PBEsol run on TeO3 (space group R-3c) finished: cell volume V (hexagonal axes, 24 atoms) = 280.5 Å³, volume per atom = 11.69 Å³
PBE0 run on TaNb3N4O4 (space group Cm) finished: cell volume V = 320.0 Å³, number of formula units Z = 2, volume per atom = 13.33 Å³
r2SCAN run on tetragonal Cr₄AlSi (space group #123) finished: cell volume V (6 atoms) = 75.30 Å³
Stillinger-Weber (force field) run on orthorhombic HgZn₃Se₄ (space group #38) finished: cell volume V = 383.8 Å³, number of formula units Z = 2
PBEsol+D3(BJ) run on tetragonal Li₂Na₂STe (space group #99) finished: cell volume V = 124.9 Å³, number of atoms in the cell = 6, volume per atom = 20.82 Å³
r2SCAN+rVV10 run on trigonal Li₂Ga₂Ge₂Si₈Se₃ (space group #164) finished: cell volume V (Z = 1) = 359.5 Å³
GFN1-xTB (tight binding) run on trigonal Al₂PAs (space group #156) finished: cell volume V = 85.79 Å³, number of formula units Z = 1, volume per atom = 21.45 Å³
HSE06 run on monoclinic BiTaO₄ (space group #15) finished: cell volume V (Z = 4) = 333.8 Å³, volume per atom = 13.91 Å³
LDA run on orthorhombic InGaS₂ (space group #31) finished: cell volume V = 166.2 Å³, number of formula units Z = 2, volume per atom = 20.77 Å³
r2SCAN+U+rVV10 run on Fe2(C2O4)(HPO4)2·4H2O (space group P21/c) finished: cell volume V (64 atoms) = 598.4 Å³
PBE run on tetragonal LiLaAl₃ (space group #119) finished: cell volume V = 215.0 Å³, number of formula units Z = 2, volume per atom = 21.50 Å³
r2SCAN run on cubic ZrRuCoAl (space group #216) finished: cell volume V = 232.4 Å³, number of atoms in the cell = 16
r2SCAN run on monoclinic ZnPtF₅ (space group #15) finished: cell volume V = 395.6 Å³, number of formula units Z = 4
PBEsol run on monoclinic BaSrCaTaO₆ (space group #8) finished: cell volume V = 293.0 Å³, number of atoms in the cell = 20
rVV10 run on ZrCl (space group P-3m1) finished: cell volume V = 90.13 Å³, number of atoms in the cell = 4
r2SCAN run on rhombohedral CdTi(BO₃)₂ (space group #167) finished: cell volume V (hexagonal axes, Z = 6) = 612.0 Å³, volume per atom = 10.20 Å³